With DFT (LDA), we obtain for Zn6SSe4Te [P3m1] a mean electron mass of 0.10 m_e.
With r2SCAN + spin-orbit coupling, we obtain for tetragonal Fr2PdH4 [P42/mnm] a valence spin splitting of 0.00 meV, a valence spin splitting coefficient α of 0.00 eV Å, a conduction spin splitting of 0.00 meV and a conduction spin splitting coefficient α of 0.00 eV Å.